Computed values

Within r2SCAN meta-GGA, Pb2Te2O7 [Cm] is found to have a hole mass (at 25° from [10−1]) of 1.7 m_e, a hole mass (along b) of 5.3 m_e and a hole mass (at 4° from [101]) of 6.0 m_e.

CaMgTe2 [R-3m] was studied in HSE06 hybrid DFT, where its calculated band gap equals 2.38 eV.

Ni4CoO8 [C2/m] was studied in r²SCAN+U, where its elastic constant (C11) equals 332 GPa, its elastic constant (C12) equals 111 GPa, its elastic constant (C13) equals 66.0 GPa, its elastic constant (C22) equals 321 GPa, its elastic constant (C23) equals 69.4 GPa and its elastic constant (C33) equals 152 GPa.

Within r2SCAN meta-GGA, Ca2H3Br [P-3m1] (at 300 K) is found to have a lattice thermal conductivity (a) of 2.2 W/(m K) and a lattice thermal conductivity (b) of 2.2 W/(m K).